- Li8CrS6 in P63cm: r2SCAN effective density of states in the valence band at room temperature 1.1e+20 per cm³, energy separation to the next valence band of the same spin 0.02 eV, absolute energy difference between the majority- and minority-spin VBMs 0.56 eV
- KAgMoCl6 in P-31c: r2SCAN+U+rVV10 effective density of states in the valence band at room temperature 1.8e+20 per cm³, energy separation to the next valence band of the same spin 0.00 eV, absolute energy difference between the majority- and minority-spin VBMs 0.20 eV
- C30H24Mo4N6Ni2O14 in P-1: r2SCAN+rVV10 effective density of states in the valence band at room temperature 2.1e+20 per cm³, energy separation to the next valence band of the same spin 0.13 eV, absolute energy difference between the majority- and minority-spin VBMs 0.32 eV
- CuMg2O8P2 in P-1: r2SCAN effective density of states in the valence band at room temperature 4e+20 per cm³, energy separation to the next valence band of the same spin 0.31 eV, absolute energy difference between the majority- and minority-spin VBMs 0.26 eV
- FeH6U in C2/m: r2SCAN effective density of states in the valence band at room temperature 6.2e+20 per cm³, energy separation to the next valence band of the same spin 0.04 eV, absolute energy difference between the majority- and minority-spin VBMs 0.85 eV
- FeLa4OS6 in P63mc: r2SCAN effective density of states in the valence band at room temperature 8.2e+20 per cm³, energy separation to the next valence band of the same spin 0.00 eV, absolute energy difference between the majority- and minority-spin VBMs 0.55 eV
- Ag2CdF8Ga in P2/m: r2SCAN effective density of states in the valence band at room temperature 5.3e+20 per cm³, energy separation to the next valence band of the same spin 0.22 eV, absolute energy difference between the majority- and minority-spin VBMs 0.37 eV
- C8H14CuN4O6 in P21: r2SCAN+rVV10 effective density of states in the valence band at room temperature 6.1e+20 per cm³, energy separation to the next valence band of the same spin 0.00 eV, absolute energy difference between the majority- and minority-spin VBMs 0.43 eV
- vacancy-ordered double perovskite Cl6Cs2Rh: r2SCAN+rVV10 effective density of states in the valence band at room temperature 3e+20 per cm³, energy separation to the next valence band of the same spin 0.07 eV, absolute energy difference between the majority- and minority-spin VBMs 0.25 eV